Simulation summary

SrFeCuAs2 (space group I-4m2) by r²SCAN+SOC → magnetic anisotropy energy (MAE) 0.019 meV per magnetic atom
MnPd9Cu2 (space group P4/mmm) by r²SCAN+SOC → magnetic anisotropy energy (MAE) -0.11 meV per magnetic atom, spin-only magnetisation 0.41 T